{"compound": "CoMn2FeN4", "space_group": "I-4, #82", "method": "DFT (r2SCAN)", "G [GPa]": 56.1, "E [GPa]": 151, "Poisson ratio": 0.35, "density ρ [g/cm³]": 5.54, "bulk modulus (K) [GPa]": 168, "universal anisotropy index A^U": 0.55}
{"compound": "carbon ditelluride", "space_group": "Pbcn, #60", "system": "+1.6% biaxial strain in (001), no Poisson relaxation", "method": "rVV10", "remark": "doubtful", "directional harmonic mean hole mass ⟨1/m_h*⟩⁻¹ [m0]": 0.349}